Ag₃O in P-31m, valence-band holes / r2SCAN+SOC (remark: The undoped crystal's own electrons and holes change the coefficient by 10 μV/K or more up to 10²¹ per cm³ at 300 K, up to 10²¹ at 600 K and up to 10²¹ at 900 K, and the second set's often at heavier doping and lower temperature too. Those values, of which some even have their sign reversed, hang on the overlap, and on giving electrons and holes the same relaxation time. r2SCAN can close a real gap. HSE06 gives these bands no gap) / S at carrier concentration 1e+18 cm⁻³ and T = 600 K: -13 μV K⁻¹ / S at carrier concentration 1e+19 cm⁻³ and T = 600 K: -13 μV K⁻¹ / S at carrier concentration 1e+20 cm⁻³ and T = 600 K: -11 μV K⁻¹ / S at carrier concentration 1e+21 cm⁻³ and T = 600 K: 6 μV K⁻¹